Simulation summary

- yttrium(III) hydride (space group P3̄c1): DFT-r2SCAN formation energy -0.71 eV per atom [experiment: formation enthalpy -0.694 eV/atom (298.15 K)]